Calculated properties

According to GGA-PBEsol, GeWO$_{5}$ (space group Amm2, orthorhombic) has a cell volume V of 173.4 Å³ and a number of formula units Z of 2. According to PET-MAD-S 1.6 (machine-learned potential), HfMoN2 (space group P-6m2) has a volume of the unit cell of 50.32 Å³ and a number of formula units Z of 1. At the r²SCAN level, Co$_{4}$HfTiSi$_{4}$ (space group Cmmm, orthorhombic) shows a unit-cell volume of 256.6 Å³ and a number of atoms in the cell of 20. According to r2SCAN+rVV10, NaLi$_{2}$Ti$_{8}$Ga$_{9}$ (space group P4/nmm, tetragonal) has a unit cell volume of 672.0 Å³, a number of formula units Z of 2 and a volume per atom of 16.80 Å³. According to GGA-PBE, Zn$_{5}$STe$_{4}$ (space group R3m, rhombohedral) has a cell volume (hexagonal axes) of 828.2 Å³ and a number of atoms in the cell of 30. According to optB88-vdW, tungsten semicarbide (space group Pnnm, orthorhombic) has a cell volume V of 75.36 Å³ and a number of atoms in the cell of 6. At the PW91 level, Cd$_{2}$SSe (space group R$\bar{3}$m, rhombohedral) shows a cell volume V (hexagonal axes) of 267.9 Å³ and a number of atoms in the cell of 12. At the LDA level, CuAu-ordered InGaP$_{2}$ (space group P$\bar{4}$m2, tetragonal) shows a conventional cell volume (4 atoms) of 88.04 Å³. According to r²SCAN, Mo$_{6}$Co$_{7}$ (space group R$\bar{3}$m, rhombohedral) has a volume of the conventional unit cell (hexagonal axes) of 500.6 Å³ and a number of formula units Z of 3. According to r²SCAN, Mg$_{4}$Cu$_{20}$CdZn$_{15}$ (space group R$\bar{3}$m, rhombohedral) has a unit cell volume (hexagonal axes, 120 atoms) of 1565 Å³. According to r²SCAN, Ti$_{4}$Mo$_{2}$CN (space group P$\bar{3}$m1, trigonal) has a volume of the conventional unit cell (Z = 1) of 106.5 Å³ and a volume per atom of 13.32 Å³. At the r2SCAN+D3(BJ) level, PN2Cl5 (space group P1) shows a unit cell volume of 208.1 Å³ and a number of formula units Z of 1. At the r²SCAN level, NiIr7 (space group Fm-3m) shows a volume of the unit cell of 444.8 Å³ and a number of atoms in the cell of 32. At the AM05 level, NiCu3 (space group Cmmm) shows a volume of the unit cell (Z = 2) of 87.32 Å³ and a volume per atom of 10.91 Å³. At the r2SCAN+D4 level, YGa (space group Cmcm, orthorhombic) shows a volume of the unit cell of 189.4 Å³ and a number of atoms in the cell of 8. According to PET-OMAD-S (machine-learned potential), CrB-type ZrAl has a unit-cell volume of 153.5 Å³ and a number of atoms in the cell of 8. At the GGA-PBEsol level, CsCuTe (space group P2$_{1}$/m, monoclinic) shows a unit-cell volume (Z = 2) of 242.6 Å³ and a volume per atom of 40.44 Å³. At the r2SCAN+rVV10 level, Rh$_{3}$NiGa$_{2}$ (space group P4/mmm, tetragonal) shows a conventional cell volume (6 atoms) of 78.21 Å³. According to MACE-MPA-0+D3(BJ) (machine-learned potential), wurtzite GaSb (space group P63mc) has a volume of the conventional unit cell of 114.5 Å³, a number of formula units Z of 2 and a volume per atom of 28.63 Å³. At the r²SCAN level, Co$_{4}$Pd$_{3}$Pt (space group I4/mmm, tetragonal) shows a unit cell volume of 212.6 Å³ and a number of atoms in the cell of 16. At the GAM level, V$_{5}$Se$_{4}$ (space group I4/m, tetragonal) shows a volume of the unit cell (18 atoms) of 281.6 Å³. According to r2SCANh, Cu$_{16}$In$_{8}$Al$_{7}$AsSe$_{16}$S$_{16}$ (space group P1, triclinic) has a unit-cell volume (64 atoms) of 1375 Å³. According to PET-OMAD-S (machine-learned potential), GaAl$_{3}$Sb$_{4}$ (space group P$\bar{4}$m2, tetragonal) has a volume of the conventional unit cell of 231.9 Å³ and a number of formula units Z of 1. According to rVV10, BiAlO$_{3}$ (space group R$\bar{3}$, rhombohedral) has a volume of the unit cell (hexagonal axes) of 428.3 Å³ and a number of atoms in the cell of 30. At the r²SCAN level, V$_{2}$Cr$_{2}$Al (space group R$\bar{3}$m, rhombohedral) shows a unit cell volume (hexagonal axes, 15 atoms) of 202.3 Å³. At the GGA-PBE level, CdZnAl$_{3}$GaO$_{8}$ (space group P$\bar{1}$, triclinic) shows a unit cell volume (14 atoms) of 148.6 Å³. According to HSE06, MgScCu$_{2}$ (space group Fm$\bar{3}$m, cubic) has a unit cell volume of 263.0 Å³, a number of formula units Z of 4 and a volume per atom of 16.43 Å³. At the GGA-PBEsol level, ScInO$_{3}$ (space group C2/m, monoclinic) shows a volume of the conventional unit cell of 250.8 Å³, a number of formula units Z of 4 and a volume per atom of 12.54 Å³. According to r²SCAN, Zr$_{4}$AlGe$_{7}$ (space group I$\bar{4}$m2, tetragonal) has a cell volume V of 435.6 Å³, a number of atoms in the cell of 24 and a volume per atom of 18.15 Å³. At the HSE03 level, Ba$_{3}$SrSn$_{8}$ (space group Pmn2$_{1}$, orthorhombic) shows a volume of the conventional unit cell of 863.4 Å³ and a number of formula units Z of 2. At the GGA-PBE level, InScSi2O7 (space group C2) shows a unit cell volume of 266.4 Å³, a number of formula units Z of 2 and a volume per atom of 12.11 Å³. According to r2SCAN+U, KSn$_{2}$MoF$_{8}$ (space group P$\bar{1}$, triclinic) has a volume of the unit cell (Z = 1) of 198.1 Å³.